Simulation summary

r2SCAN+rVV10 run on LaInAs [P4/nmm, #129] finished: EFG Vzz (La) = 7.76 ×10²¹ V/m², ηQ(La) = 0.00, absolute value of eQV_zz/h at the lanthanum nucleus = 38.6 MHz, highest La NQR frequency = 8.28 MHz, EFG Vzz (In) = -6.69 ×10²¹ V/m², ηQ(In) = 0.00
r²SCAN run on Sr4ZnIn [P4/mmm] finished: EFG Vzz (Zn) = 0.42 ×10²¹ V/m², ηQ(Zn) = 0.00, absolute value of eQV_zz/h at the zinc nucleus = 1.24 MHz, highest Zn NQR frequency = 0.373 MHz, EFG Vzz (In) = -7.79 ×10²¹ V/m², ηQ(In) = 0.00
r²SCAN run on Ba2Sn8Bi [P-1, #2] finished: EFG Vzz (Ba) = 3.21 ×10²¹ V/m², ηQ(Ba) = 0.46, absolute value of eQV_zz/h at the barium nucleus = 18.3 MHz, highest Ba NQR frequency = 9.48 MHz, EFG Vzz (Bi) = -68.6 ×10²¹ V/m², ηQ(Bi) = 0.21
r2SCAN+rVV10 run on Ca5Sb3Br [P63/mcm, #193] finished: EFG Vzz (Sb) = -8.84 ×10²¹ V/m², ηQ(Sb) = 0.07, absolute value of eQV_zz/h at the antimony nucleus = 116 MHz, highest Sb NQR frequency = 34.8 MHz, EFG Vzz (Br) = 1.52 ×10²¹ V/m², ηQ(Br) = 0.00
r2SCAN+U+rVV10 run on CsCdCrCl6 [P312, #149] finished: EFG Vzz (Cr) = 0.00 ×10²¹ V/m², EFG Vzz (Cl) = 10.1 ×10²¹ V/m², ηQ(Cl) = 1, absolute value of eQV_zz/h at the chlorine nucleus = 20.0 MHz, highest Cl NQR frequency = 11.5 MHz
r²SCAN run on ScNbNi2Sn2 [R3m, #160] finished: EFG Vzz (Sc) = 0.65 ×10²¹ V/m², ηQ(Sc) = 0.00, absolute value of eQV_zz/h at the scandium nucleus = 3.45 MHz, highest Sc NQR frequency = 0.740 MHz, EFG Vzz (Nb) = -2.59 ×10²¹ V/m², ηQ(Nb) = 0.00
r²SCAN run on HoCo6Ge6 [P6/mmm, #191] finished: EFG Vzz (Co) = -1.96 ×10²¹ V/m², ηQ(Co) = 0.29, absolute value of eQV_zz/h at the cobalt nucleus = 19.9 MHz, highest Co NQR frequency = 4.23 MHz
r2SCAN+U run on K4Cr2O7 [C2, #5] finished: EFG Vzz (Cr) = -6.52 ×10²¹ V/m², ηQ(Cr) = 0.26, absolute value of eQV_zz/h at the chromium nucleus = 23.7 MHz, highest Cr NQR frequency = 12.0 MHz
r²SCAN run on La3RhZn [Fmmm, #69] finished: EFG Vzz (Rh) = 3.46 ×10²¹ V/m², ηQ(Rh) = 0.76, EFG Vzz (Zn) = -0.91 ×10²¹ V/m², ηQ(Zn) = 0.87, absolute value of eQV_zz/h at the zinc nucleus = 2.70 MHz, highest Zn NQR frequency = 0.728 MHz
r²SCAN run on La2Rh3PtSi4 [P-4m2] finished: EFG Vzz (La) = 5.04 ×10²¹ V/m², ηQ(La) = 0.03, absolute value of eQV_zz/h at the lanthanum nucleus = 25.1 MHz, highest La NQR frequency = 5.38 MHz
r2SCAN+rVV10 run on ordered MgSnAs1.5P0.5 [C2, #5] finished: EFG Vzz (Mg) = -0.45 ×10²¹ V/m², ηQ(Mg) = 0.87, absolute value of eQV_zz/h at the magnesium nucleus = 2.18 MHz, highest Mg NQR frequency = 0.590 MHz, EFG Vzz (Sn) = -0.55 ×10²¹ V/m², ηQ(Sn) = 0.85
r²SCAN run on SrLaAl [P63/mmc, #194] finished: EFG Vzz (Sr) = 2.21 ×10²¹ V/m², ηQ(Sr) = 0.00, absolute value of eQV_zz/h at the strontium nucleus = 16.3 MHz, highest Sr NQR frequency = 2.72 MHz, EFG Vzz (La) = -5.99 ×10²¹ V/m², ηQ(La) = 0.00
r²SCAN run on ScIrAl [Pnma, #62] finished: EFG Vzz (Sc) = 1.55 ×10²¹ V/m², ηQ(Sc) = 0.33, absolute value of eQV_zz/h at the scandium nucleus = 8.23 MHz, highest Sc NQR frequency = 1.74 MHz, EFG Vzz (Al) = -1.50 ×10²¹ V/m², ηQ(Al) = 0.58
r²SCAN run on Sr2Zn2Ga3 [C2/m, #12] finished: EFG Vzz (Sr) = -2.15 ×10²¹ V/m², ηQ(Sr) = 0.81, absolute value of eQV_zz/h at the strontium nucleus = 15.9 MHz, highest Sr NQR frequency = 2.50 MHz, EFG Vzz (Zn) = 4.45 ×10²¹ V/m², ηQ(Zn) = 0.92
r²SCAN run on Ba2P2TeO9 [P-1, #2] finished: EFG Vzz (Te) = -53.1 ×10²¹ V/m², ηQ(Te) = 0.10
r²SCAN run on SrMg5Al2 [Immm, #71] finished: EFG Vzz (Sr) = 4.36 ×10²¹ V/m², ηQ(Sr) = 0.15, absolute value of eQV_zz/h at the strontium nucleus = 32.1 MHz, highest Sr NQR frequency = 5.35 MHz, EFG Vzz (Al) = 0.24 ×10²¹ V/m², ηQ(Al) = 0.76